Simulation summary

formula  symmetry  method  result
Ir1 Li1 Ni1 O4  Imma  r²SCAN+U  volume of the unit cell 302.7 Å³; number of atoms in the cell 28; volume per atom 10.81 Å³
C1 Ge1 Si2  P3m1  PET-OMAD-S (machine-learned potential)  volume of the unit cell (Z = 2) 119.2 Å³; volume per atom 14.90 Å³
Ge1 Se1  R3m  r2SCAN  volume of the unit cell (hexagonal axes, Z = 3) 143.0 Å³
F6 Hf1 In1 Na1  P312  BLYP  volume of the unit cell 178.5 Å³; number of formula units Z 1; volume per atom 19.83 Å³
Ba1 Mg4 Si3  P4/mmm  r²SCAN+rVV10  volume of the unit cell (Z = 1) 181.2 Å³
Al2 O8 Sn1 Zn3  Cm  MACE-MPA-0 (machine-learned potential)  volume of the unit cell (28 atoms) 311.7 Å³
α-PbF2  Pnma  LDA  volume of the unit cell (12 atoms) 178.1 Å³
In6GaPAs6  R3m  r2SCAN  volume of the unit cell (hexagonal axes, 42 atoms) 1147 Å³